First-principles data

[r2SCAN] YCu2O4 (C2/c): unit-cell volume = 303.5 Å³, number of atoms in the cell = 28, volume per atom = 10.84 Å³
[r2SCAN] Cu3 Ir1 Ni4 (P2/c, monoclinic): unit-cell volume = 182.7 Å³, number of formula units Z = 2, volume per atom = 11.42 Å³
[PET-OMat-S (machine-learned potential)] Bi2 Fe1 O6 Ru1 (C2/m, monoclinic): unit-cell volume (Z = 2) = 258.9 Å³
[optB88-vdW] Fe2 Mn1 Pt1 (P-6m2, hexagonal): unit-cell volume = 54.18 Å³, number of formula units Z = 1
[r2SCAN] As1 Cd1 N1 Si1 (I2_12_12_1, orthorhombic): unit-cell volume (16 atoms) = 281.4 Å³
[r²SCAN+D3(BJ)] monteponite (CdO): unit-cell volume = 104.3 Å³, number of formula units Z = 4, volume per atom = 13.03 Å³
[PBE] Co12 In1 Ni10 Si6 (F-43m, cubic): unit-cell volume (Z = 4) = 1379 Å³, volume per atom = 11.89 Å³
[PBE] AuAg9InSn (P4mm): unit-cell volume (12 atoms) = 227.0 Å³
[r2SCAN] Ag1 As1 Ga2 Te2 (I-4m2, tetragonal): unit-cell volume = 334.6 Å³, number of atoms in the cell = 12, volume per atom = 27.89 Å³
[HSE06] NaSr7Ti6Ir2O24 (P1): unit-cell volume (40 atoms) = 472.0 Å³
[PBEsol] Ga2 Hf1 Zr2 (P4/mbm, tetragonal): unit-cell volume (10 atoms) = 191.3 Å³
[vdW-DF-cx] monoclinic LaS2: unit-cell volume = 268.7 Å³, number of formula units Z = 4
[HSE06] Cu3GaS4 (I-42m): unit-cell volume (16 atoms) = 291.5 Å³
[PET-OMat-S (machine-learned potential)] Mn1 Te2 Zn1 (R3m, rhombohedral) (remark: not the ground state): unit-cell volume (hexagonal axes, Z = 3) = 370.3 Å³
[r²SCAN+rVV10] Cd3ZnSe4 (I-42m): unit-cell volume = 428.2 Å³, number of formula units Z = 2, volume per atom = 26.76 Å³
[PBEsol] Cu1 Ni2 Sn1 (F-43m, cubic): unit-cell volume = 208.4 Å³, number of atoms in the cell = 16